Calculated properties

We ran DFT-r2SCAN on tetragonal cadmium diphosphide and found that its conventional cell volume (Z = 8) is 560.9 Å³.
We ran DFT-r2SCAN on BCoNY (P4/nmm, no. 129) and found that its unit-cell volume is 89.52 Å³ and its number of formula units Z is 2.
We ran DFT-PBEsol on indium (In) (Im-3m, no. 229) and found that its volume of the unit cell is 51.57 Å³, its number of atoms in the cell is 2 and its volume per atom is 25.79 Å³.
We ran MACE-MPA-0 (machine-learned potential) on TaSiAs (P4/nmm) and found that its unit cell volume is 97.23 Å³ and its number of formula units Z is 2.
When CdHg2O6Se (P-1, no. 2) is calculated with MACE-MPA-0+D3(BJ) (machine-learned potential), the cell volume is 320.1 Å³, the number of atoms in the cell is 20 and the volume per atom is 16.01 Å³.
When Pd2SbTe (P-6m2, no. 187) is calculated with DFT-r2SCAN, the unit cell volume (Z = 1) is 85.08 Å³.
We ran DFT-PBEsol on Sc3CAs (Cmcm) and found that its volume of the conventional unit cell (20 atoms) is 335.4 Å³.
We ran DFT-r2SCAN on BaY3H5 (P4/nmm) and found that its unit cell volume (Z = 2) is 320.8 Å³ and its volume per atom is 17.82 Å³.
When cotunnite-type calcium hydride (Pnma, no. 62) is calculated with OFR2, the unit cell volume is 138.0 Å³, the number of formula units Z is 4 and the volume per atom is 11.50 Å³.
When Cu3Ni3S5Se (P3m1, no. 156) is calculated with DFT-PBEsol, the cell volume V (Z = 1) is 188.4 Å³.
When γ-copper(I) iodide is calculated with DFT-PBEsol, the unit-cell volume (Z = 4) is 208.8 Å³.
We ran DFT-PBE on AlIn5N6 (P3m1, no. 156) and found that its volume of the conventional unit cell is 182.0 Å³ and its number of atoms in the cell is 12.
We ran DFT-r2SCAN on BHoIr3 (Pm-3m, no. 221) and found that its volume of the unit cell is 73.35 Å³, its number of formula units Z is 1 and its volume per atom is 14.67 Å³.
We ran DFT-r2SCAN on K2O6TaZr (Fm-3m, no. 225) and found that its volume of the conventional unit cell is 546.1 Å³ and its number of formula units Z is 4.
We ran DFT-PBEsol on Ge2Mg3O12Si2Zn (P1, no. 1) and found that its cell volume V is 212.0 Å³ and its number of formula units Z is 1.
When NiTl (P6/mmm, no. 191) is calculated with r2SCAN+rVV10, the volume of the unit cell (6 atoms) is 106.6 Å³.